First-principles data

At the r²SCAN level, CaSi2B2O8 (P-1) shows a cell volume (26 atoms) of 216.8 Å³ and a volume per atom of 8.340 Å³.

According to SevenNet-0 (machine-learned potential), Ti4HfSc3N8 (C2/m) has a cell volume (32 atoms) of 338.9 Å³.